ordered Si₁.₅Ge₀.₅C (space group I4̄m2) by PBEsol → cell volume V 158.2 Å³, number of atoms in the cell 12
Mg₃As₂O₈ (space group Cmce) by r²SCAN → cell volume V (Z = 4) 556.5 Å³, volume per atom 10.70 Å³
InVI4 (space group C2/m) by r2SCAN+U+rVV10 → volume of the unit cell 426.7 Å³, number of formula units Z 2
Cd₃S₂Se (space group R3m) by r²SCAN → unit cell volume (hexagonal axes) 954.2 Å³, number of atoms in the cell 36
Y2C6Te3 (space group P-3m1) by r²SCAN → conventional cell volume (Z = 1) 237.7 Å³
Cs₅CoCl₄F₄ (space group P4/mmm) by r²SCAN → volume of the conventional unit cell (Z = 1) 373.4 Å³
K₄Na₂MnCl₈ (potassium sodium manganese chloride) (space group I4/mmm) by PET-OMat-S (machine-learned potential) → unit cell volume 915.0 Å³, number of formula units Z 2
LaGaSb2 (space group Cmcm) by r2SCAN+rVV10 → unit cell volume 448.6 Å³, number of formula units Z 4, volume per atom 28.04 Å³
In5P4As (space group I-4m2) by PBEsol → cell volume 518.5 Å³, number of formula units Z 2
Mn2GaAl(AsO4)4 (space group P-1) by HSE06 → volume of the conventional unit cell 277.4 Å³, number of formula units Z 1
La5YIn2N2 (space group I4/mmm) by WC → volume of the unit cell 514.4 Å³, number of atoms in the cell 20
SnSi2O6 (space group C2) by r2SCAN+D3(BJ)-ATM → cell volume V 247.2 Å³, number of formula units Z 2